Computed values

Crystal	Method	Remark	Result
vertical ZrSSe/GaTe heterostructure of monolayers	r2SCAN+rVV10	-	binding energy Eb 13.22 meV/Å²; interlayer distance 3.604 Å; interface dipole potential step 0.179 eV
vertical SnS2/BiOI heterostructure of monolayers	r2SCAN+rVV10	-	binding energy Eb 11.6 meV/Å²; interlayer distance 3.65 Å; interface dipole potential step 0.0470 eV
vertical PtTeSe/MoSTe heterostructure of monolayers	r2SCAN+rVV10	unreliable, as it has next to no gap	binding energy Eb 16.7 meV/Å²; interlayer distance 3.62 Å
GeS on SnSe2	r2SCAN+rVV10	-	binding energy Eb 16.3 meV/Å²; interlayer distance 3.29 Å; interface dipole potential step -0.123 eV